Compound; Symmetry; Method; Remark; Result
Fe2Co3Ni3; P-4m2; DFT-LDA; -; "unit-cell volume 81.58 Å³; number of atoms in the cell 8"
Ca4P2O; I4/mmm, #139; r2SCAN+rVV10; -; "unit-cell volume (Z = 2) 299.9 Å³; volume per atom 21.42 Å³"
NaSb; P21/c, #14; r²SCAN; -; "unit-cell volume 475.8 Å³; number of formula units Z 8"
AgInCr2O8; I-4, #82; GGA-PBE; doubtful; unit-cell volume (24 atoms) 286.2 Å³
Zn3CdSe4; I-42m, #121; PBE+D3(BJ); -; "unit-cell volume 355.6 Å³; number of formula units Z 2"
Ca3V2O8; C2/m, #12; HSE; -; "unit-cell volume 340.6 Å³; number of formula units Z 2"
SrGa4Sn2; C2/c, #15; r²SCAN; -; unit-cell volume (28 atoms) 652.7 Å³
CsBaClI2; P4/mmm, #123; MACE-MPA-0 (machine-learned potential); -; "unit-cell volume (5 atoms) 284.3 Å³; volume per atom 56.87 Å³"